crystal & space group & functional & reflectivity for light of wavelength 450 nm [%] & reflectivity for light of wavelength 550 nm [%] & reflectivity for light of wavelength 633 nm [%] & reflectivity for light of wavelength 650 nm [%] \\
\hline
Ag5Sb & Amm2 & r2SCAN meta-GGA & 65 & 71 & 74 & 73 \\
Sr$_{2}$Au$_{5}$Si$_{3}$ & Ibam, No. 72 & r2SCAN meta-GGA & 56 & 61 & 62 & 62 \\
Hf$_{2}$NiGe & P2$_{1}$/m, No. 11 & r2SCAN meta-GGA & 40 & 45 & 51 & 52 \\
HfPd$_{5}$In$_{4}$ & P4/mmm, No. 123 & r2SCAN meta-GGA & 39 & 54 & 63 & 64 \\
Y$_{2}$CuAg & P4/mmm, No. 123 & r2SCAN meta-GGA & 37 & 41 & 50 & 53 \\
Sc$_{2}$ZrSnN & P4/mmm, No. 123 & r2SCAN meta-GGA & 37 & 37 & 53 & 54 \\
Th2ZrB6C3 & P6/mmm & r2SCAN meta-GGA & 36 & 43 & 48 & 49 \\
LaHfPd$_{6}$ & P4/mmm, No. 123 & r2SCAN meta-GGA & 58 & 59 & 55 & 54 \\
EuAg2Zn3 & P6/mmm & r2SCAN meta-GGA & 57 & 66 & 69 & 70 \\
YNi$_{4}$Au$_{3}$O$_{12}$ & Im$\bar{3}$, No. 204 & r2SCAN+U & 24 & 18 & 15 & 14 \\
InSn$_{3}$ & I4/mmm, No. 139 & r2SCAN meta-GGA & 87 & 86 & 81 & 80 \\
ZrRh$_{4}$Al$_{5}$ & P4/mmm, No. 123 & r2SCAN meta-GGA & 45 & 49 & 55 & 56 \\
Hf$_{2}$Pd$_{4}$ZnAl & P$\bar{3}$m1, No. 164 & r2SCAN meta-GGA & 43 & 33 & 42 & 46 \\
MnCoGa$_{2}$ & P4/mmm, No. 123 & r2SCAN meta-GGA & 49 & 54 & 54 & 54 \\
SbN2Se2 & C2/m & r2SCAN+rVV10 & 31 & 27 & 26 & 27 \\
BaRhSiN & P4/nmm, No. 129 & r2SCAN meta-GGA & 35 & 38 & 40 & 40 \\
DyAu₂Al₂ & P4/nmm, no. 129 & r2SCAN meta-GGA & 47 & 47 & 58 & 60 \\
VNiPt$_{4}$ & Cmmm, No. 65 & r2SCAN meta-GGA & 73 & 72 & 72 & 72 \\
Y2Zn5Sn & Cmcm & r2SCAN meta-GGA & 50 & 50 & 56 & 56 \\
Pd$_{6}$PtAg$_{5}$ & Immm, No. 71 & r2SCAN meta-GGA & 54 & 60 & 63 & 64 \\
Ti$_{2}$Pd$_{2}$In & P4/mbm, No. 127 & r2SCAN meta-GGA & 55 & 58 & 60 & 60 \\
HoIn$_{3}$ & Pm$\bar{3}$m, No. 221 & r2SCAN meta-GGA & 71 & 74 & 70 & 70 \\
Ti$_{9}$ZnIn$_{2}$ & P4/mmm, No. 123 & r2SCAN meta-GGA & 49 & 55 & 60 & 61 \\
AlB2-type zirconium diboride & - & r2SCAN meta-GGA & 49 & 53 & 53 & 54 \\
CaNiAl$_{3}$ & Pnma, No. 62 & r2SCAN meta-GGA & 54 & 52 & 52 & 52 \\
Hf2CN & R-3m & r2SCAN meta-GGA & 17 & 29 & 54 & 58 \\
Nb$_{2}$AlSb$_{3}$ & P$\bar{4}$m2, No. 115 & r2SCAN meta-GGA & 49 & 48 & 47 & 47 \\
BaAg$_{2}$P$_{2}$ & I4/mmm, No. 139 & r2SCAN meta-GGA & 34 & 39 & 43 & 42 \\
BaNi2Ga & P63/mmc & r2SCAN meta-GGA & 48 & 48 & 50 & 51 \\
Mg$_{8}$Au$_{2}$Sn & Cm, No. 8 & r2SCAN meta-GGA & 71 & 73 & 70 & 70 \\
MgRu$_{2}$Si$_{2}$ & I4/mmm, No. 139 & r2SCAN meta-GGA & 47 & 54 & 59 & 59 \\
SrPd$_{3}$AuIn & P$\bar{6}$m2, No. 187 & r2SCAN meta-GGA & 53 & 58 & 58 & 57 \\